Calculated properties

Within r2SCAN+rVV10, P63/mmc Hf(0001) on R-3 ZnTiO3(0001) is found to have a minimum distance across the interface d_min of 2.12 Å and a dipole-induced potential shift at the interface of 1.21 eV.
NaCl-type TbTe(100) on top of hexagonal CdSe(10-10) was studied in r2SCAN+rVV10, where its minimum distance across the interface d_min equals 2.86 Å and its dipole-induced potential shift at the interface equals -1.21 eV.
Within r2SCAN+rVV10, fcc Co(111) on top of cubic CdTe(110) is found to have a minimum distance across the interface d_min of 2.55 Å and a dipole-induced potential shift at the interface of 0.857 eV.
Within r2SCAN+rVV10, hexagonal Pd2Ge(10-10) on top of monoclinic HfS3(001) is found to have a minimum distance across the interface d_min of 2.39 Å and a dipole-induced potential shift at the interface of -0.66 eV.